DFT results

r2SCAN+U run on orthorhombic FeGaO3 finished: cell volume per atom = 10.5 Å^3/atom
DFT (PBEsol) run on La2FeRhGe4 [#6] finished: cell volume per atom = 19.4 Å^3/atom
DFT-LDA run on Nb2RuPt3Si4 [#115], at 15 GPa finished: cell volume per atom = 14.1 Å^3/atom
HSE06 hybrid DFT run on CaMnRhP2 [#119], uniaxial strain ∥ [100]: -0.5% finished: cell volume per atom = 15.1 Å^3/atom
r2SCAN meta-GGA run on Y16CuW7O48 [P1] finished: cell volume per atom = 12.9 Å^3/atom
r2SCAN meta-GGA run on ReAlSi [P4/nmm] finished: cell volume per atom = 13.5 Å^3/atom
DFT (PBEsol) run on Pt2NiAuAl6 [#156] finished: cell volume per atom = 15.6 Å^3/atom
r2SCAN meta-GGA run on TiNb3C2 [#156] finished: cell volume per atom = 13.8 Å^3/atom
r2SCAN meta-GGA run on YScRuPt [P4mm] finished: cell volume per atom = 18.6 Å^3/atom
DFT (PBEsol) run on HfAuAg4 [#216] finished: cell volume per atom = 17.6 Å^3/atom
r2SCAN meta-GGA run on Co8FeAg [#13], 2/2 SL finished: cell volume per atom = 11.6 Å^3/atom
HSE06 hybrid DFT run on Ti3GaN [#221] finished: cell volume per atom = 13.5 Å^3/atom
DFT (PBEsol) run on Pb2Cd2SnSe5 [P-1], at 2 GPa finished: cell volume per atom = 24.6 Å^3/atom
HSE06 hybrid DFT run on ordered NiSe0.25Te0.75 [#160] finished: cell volume per atom = 21.0 Å^3/atom
MACE-MPA-0 (machine-learned potential) run on Ge3InO [#63] finished: cell volume per atom = 19.6 Å^3/atom
r2SCAN+rVV10 run on RuCo2PtRh2Al6 [#25] finished: cell volume per atom = 12.7 Å^3/atom
r2SCAN meta-GGA run on V2NiRh5 [#139] finished: cell volume per atom = 13.1 Å^3/atom
HSE03 run on PdMgSn [#216] finished: cell volume per atom = 20.9 Å^3/atom
r2SCAN+rVV10 run on TiSnO4 [#65] finished: cell volume per atom = 11.2 Å^3/atom
r2SCAN meta-GGA run on FeCo4Pt [#216] finished: cell volume per atom = 12.0 Å^3/atom
HSE06 hybrid DFT run on ZnBeSiO4 [#146] finished: cell volume per atom = 10.5 Å^3/atom
r2SCAN+rVV10 run on ZrSnS4 [#74] finished: cell volume per atom = 23.4 Å^3/atom
r2SCAN meta-GGA run on LaCo2SbAs [#129] finished: cell volume per atom = 18.6 Å^3/atom
r2SCAN meta-GGA run on ErPdZn [#189] finished: cell volume per atom = 18.9 Å^3/atom